Simulation summary

* TaV₂MoO₆ (space group R3): r2SCAN (remark: other calculations of this phase find no net moment) total magnetic moment per formula unit 2.99 μB
* La₆O₈(O₂) (space group C2/m): r2SCAN total magnetic moment 0.00 μB/formula unit
* TiN (space group P-6m2): MS2 (remark: another spin order may be lower) net magnetic moment 0.69 μB per formula unit
* α-AgSO₄ (space group C2/c): r2SCAN net magnetic moment 0.00 μB per formula unit
* Zr₂NiBi (space group P2₁/m): r2SCAN total magnetic moment per formula unit 0.00 μB
* L12 FePd₃: PBEsol+SOC total spin moment 4.30 μB/formula unit
* inverse Heusler Fe2CoSi (space group F-43m): HSE06 net magnetic moment 6.10 μB per formula unit
* CdSn₃GeTe₃Se₂ (space group P3m1): r2SCANh total spin moment 0.00 μB per formula unit
* LiCrSe₂ (space group P3̄m1): r2SCAN magnetic moment 3.0 μB/formula unit
* UZrCo₂ (space group Fm3̄m): r2SCAN magnetic moment per formula unit 0.90 μB
* Sc₃RhC₄ (space group C2/m): r2SCAN magnetic moment 0.00 μB per formula unit
* Rb₂CuPtO₄ (space group Amm2): r2SCAN net magnetic moment 0.00 μB per formula unit
* FeGaAl (space group Pmmm): r2SCAN total magnetic moment 0.00 μB/formula unit
* BaSrH2I2 (space group P4mm): r2SCAN net moment per formula unit 0.00 μB
* ZrFe₂Pd₉ (space group P4/mmm): LDA (remark: another spin order may be lower) total magnetic moment 8.24 μB/formula unit
* Cs₂MgTe₂ (space group Ibam): r2SCAN+rVV10 net magnetic moment 0.00 μB per formula unit